According to r2SCAN, Sr3MgGeN4 (space group Pnna) has a specific heat capacity at 300 K of 0.446 J/g·K.